According to Boltzmann equation in r²SCAN+U, CrV(P₂O₇)₂ (P1) (remark: without scattering by spins) has a r2SCAN+U Boltzmann-transport phonon thermal conductivity anisotropy factor (highest/lowest direction) at T = 600 K of 1.56, a r2SCAN+U BTE phonon thermal conductivity κph in the direction of poorest heat conduction at 600 K of 1.75 W/(m·K) and a κl,avg at T = 600 K from r²SCAN+U of 2.14 W/(m·K).